Calculated properties

Formula; Symmetry; System; Functional; Volume [Å³ per atom]
Pb5STe2Se2; #44; +1% uniaxial deformation along [010]; DFT-r2SCAN; 31.3